Bi2Cu2O2TeS (P4mm), holes
functional: r2SCAN + SOC
remark: The undoped crystal's own electrons and holes change the coefficient by 10 μV/K or more up to 10²⁰ per cm³ at 300 K, up to 10²⁰ at 600 K and up to 10²¹ at 900 K, and the second set's often at heavier doping and lower temperature too. Those values hang on the gap, and on giving electrons and holes the same relaxation time. r2SCAN usually makes a gap too narrow. HSE06 gives these bands a gap of 0.27 eV
Seebeck coefficient at 900 K (doping 1e+19 per cm³): 11 μV/K
Seebeck coefficient at 900 K (doping 1e+20 per cm³): 65 μV/K
Seebeck coefficient at 900 K (doping 1e+21 per cm³): 134 μV/K

ZnRb2I4 (P2_1/m, #11), mobile electrons
functional: HSE06 + SOC
Seebeck coefficient at 900 K (doping 1e+18 per cm³): -559 μV/K
Seebeck coefficient at 900 K (doping 1e+19 per cm³): -364 μV/K
Seebeck coefficient at 900 K (doping 1e+20 per cm³): -188 μV/K
Seebeck coefficient at 900 K (doping 1e+21 per cm³): -49 μV/K

Mg3Ta6O11 (P-3m1), electrons
functional: r2SCAN + SOC
remark: The undoped crystal's own electrons and holes change the coefficient by 10 μV/K or more up to 10¹⁹ per cm³ at 600 K and up to 10²⁰ at 900 K, and the second set's often at heavier doping and lower temperature too. Those values hang on the gap, and on giving electrons and holes the same relaxation time. r2SCAN usually makes a gap too narrow. HSE06 gives these bands a gap of 1.17 eV
Seebeck coefficient at 900 K (doping 1e+18 per cm³): -89 μV/K
Seebeck coefficient at 900 K (doping 1e+19 per cm³): -165 μV/K
Seebeck coefficient at 900 K (doping 1e+20 per cm³): -316 μV/K
Seebeck coefficient at 900 K (doping 1e+21 per cm³): -146 μV/K

HoAuSn (F-43m), electrons
functional: r2SCAN + SOC
remark: The undoped crystal's own electrons and holes change the coefficient by 10 μV/K or more up to 10²⁰ per cm³ at 300 K, up to 10²⁰ at 600 K and up to 10²⁰ at 900 K, and the second set's often at heavier doping and lower temperature too. Those values hang on the overlap, and on giving electrons and holes the same relaxation time. r2SCAN can close a real gap. In the DFT code and without spin-orbit coupling, HSE06 gives these bands a gap of 0.21 eV
Seebeck coefficient at 900 K (doping 1e+18 per cm³): -45 μV/K
Seebeck coefficient at 900 K (doping 1e+19 per cm³): -50 μV/K
Seebeck coefficient at 900 K (doping 1e+20 per cm³): -93 μV/K
Seebeck coefficient at 900 K (doping 1e+21 per cm³): -94 μV/K

Mg3Si9B36C (R3m, #160), holes in the valence band
functional: HSE06 + SOC
Seebeck coefficient at 900 K (doping 1e+18 per cm³): 727 μV/K
Seebeck coefficient at 900 K (doping 1e+19 per cm³): 529 μV/K
Seebeck coefficient at 900 K (doping 1e+20 per cm³): 333 μV/K
Seebeck coefficient at 900 K (doping 1e+21 per cm³): 152 μV/K

PdTiSi (Pnma, #62), mobile electrons
functional: r2SCAN + SOC
remark: The undoped crystal's own electrons and holes change the coefficient by 10 μV/K or more up to 10²⁰ per cm³ at 300 K, up to 10²¹ at 600 K and up to 10²¹ at 900 K, and the second set's often at heavier doping and lower temperature too. Those values, of which some even have their sign reversed, hang on the overlap, and on giving electrons and holes the same relaxation time. HSE06 gives these bands no gap
Seebeck coefficient at 900 K (doping 1e+18 per cm³): 12 μV/K
Seebeck coefficient at 900 K (doping 1e+19 per cm³): 12 μV/K
Seebeck coefficient at 900 K (doping 1e+20 per cm³): 7 μV/K
Seebeck coefficient at 900 K (doping 1e+21 per cm³): -36 μV/K

pyrite-type PtP2, holes in the valence band
functional: HSE06 + SOC
Seebeck coefficient at 900 K (doping 1e+18 per cm³): 677 μV/K
Seebeck coefficient at 900 K (doping 1e+19 per cm³): 479 μV/K
Seebeck coefficient at 900 K (doping 1e+20 per cm³): 284 μV/K
Seebeck coefficient at 900 K (doping 1e+21 per cm³): 113 μV/K

YSb3S6 (P21/m), electrons
functional: r2SCAN + SOC
remark: The undoped crystal's own electrons and holes change the coefficient by 10 μV/K or more up to 10¹⁸ per cm³ at 900 K, and the second set's often at heavier doping and lower temperature too. Those values hang on the gap, and on giving electrons and holes the same relaxation time. r2SCAN usually makes a gap too narrow. HSE06 gives these bands a gap of 1.49 eV
Seebeck coefficient at 900 K (doping 1e+18 per cm³): -566 μV/K
Seebeck coefficient at 900 K (doping 1e+19 per cm³): -394 μV/K
Seebeck coefficient at 900 K (doping 1e+20 per cm³): -198 μV/K
Seebeck coefficient at 900 K (doping 1e+21 per cm³): -57 μV/K

Ru2HfSi (Fm-3m), holes
functional: HSE06 + SOC
Seebeck coefficient at 900 K (doping 1e+18 per cm³): 356 μV/K
Seebeck coefficient at 900 K (doping 1e+19 per cm³): 314 μV/K
Seebeck coefficient at 900 K (doping 1e+20 per cm³): 147 μV/K

TaLi3O4 (P2/c, #13), holes in the valence band
functional: r2SCAN + SOC
Seebeck coefficient at 900 K (doping 1e+18 per cm³): 887 μV/K
Seebeck coefficient at 900 K (doping 1e+19 per cm³): 689 μV/K
Seebeck coefficient at 900 K (doping 1e+20 per cm³): 491 μV/K
Seebeck coefficient at 900 K (doping 1e+21 per cm³): 296 μV/K

Mg2CaP2 (P-3m1, #164), holes in the valence band
functional: r2SCAN + SOC
Seebeck coefficient at 900 K (doping 1e+18 per cm³): 662 μV/K
Seebeck coefficient at 900 K (doping 1e+19 per cm³): 465 μV/K
Seebeck coefficient at 900 K (doping 1e+20 per cm³): 280 μV/K
Seebeck coefficient at 900 K (doping 1e+21 per cm³): 132 μV/K

AgBSe2 (P-1, #2), holes in the valence band
functional: r2SCAN + SOC
remark: The undoped crystal's own electrons and holes change the coefficient by 10 μV/K or more up to 10¹⁸ per cm³ at 900 K, and the second set's often at heavier doping and lower temperature too. Those values hang on the gap, and on giving electrons and holes the same relaxation time. r2SCAN usually makes a gap too narrow. HSE06 gives these bands a gap of 1.67 eV
Seebeck coefficient at 900 K (doping 1e+18 per cm³): 659 μV/K
Seebeck coefficient at 900 K (doping 1e+19 per cm³): 485 μV/K
Seebeck coefficient at 900 K (doping 1e+20 per cm³): 291 μV/K
Seebeck coefficient at 900 K (doping 1e+21 per cm³): 120 μV/K

Dy2O3 (P-3m1, #164), holes in the valence band
functional: r2SCAN + SOC
Seebeck coefficient at 900 K (doping 1e+18 per cm³): 803 μV/K
Seebeck coefficient at 900 K (doping 1e+19 per cm³): 606 μV/K
Seebeck coefficient at 900 K (doping 1e+20 per cm³): 411 μV/K
Seebeck coefficient at 900 K (doping 1e+21 per cm³): 238 μV/K

Hg3Cs2S4 (Ibam, #72), holes in the valence band
functional: r2SCAN + SOC
remark: The holes are so heavy that they may hop rather than move in bands, which the calculation assumes
Seebeck coefficient at 900 K (doping 1e+18 per cm³): 852 μV/K
Seebeck coefficient at 900 K (doping 1e+19 per cm³): 654 μV/K
Seebeck coefficient at 900 K (doping 1e+20 per cm³): 456 μV/K
Seebeck coefficient at 900 K (doping 1e+21 per cm³): 260 μV/K

TiZrSe4 (P2/m, #10), holes in the valence band
functional: r2SCAN + SOC
remark: The undoped crystal's own electrons and holes change the coefficient by 10 μV/K or more up to 10¹⁹ per cm³ at 300 K, up to 10²⁰ at 600 K and up to 10²⁰ at 900 K, and the second set's often at heavier doping and lower temperature too. Those values hang on the overlap, and on giving electrons and holes the same relaxation time. r2SCAN can close a real gap. HSE06 gives these bands a gap of 0.23 eV
Seebeck coefficient at 900 K (doping 1e+18 per cm³): 23 μV/K
Seebeck coefficient at 900 K (doping 1e+19 per cm³): 26 μV/K
Seebeck coefficient at 900 K (doping 1e+20 per cm³): 57 μV/K
Seebeck coefficient at 900 K (doping 1e+21 per cm³): 81 μV/K

GeSb2Te4 (Pbam), electrons
functional: HSE06 + SOC
Seebeck coefficient at 900 K (doping 1e+18 per cm³): -58 μV/K
Seebeck coefficient at 900 K (doping 1e+19 per cm³): -150 μV/K
Seebeck coefficient at 900 K (doping 1e+20 per cm³): -220 μV/K
Seebeck coefficient at 900 K (doping 1e+21 per cm³): -91 μV/K